Simulation summary

formula; symmetry; method; RPA formation energy per S atom [eV]
Cu3AlS4; P-43m, No. 215; derived from the RPA on formation and cohesion (on PBEsol's orbitals); -1.17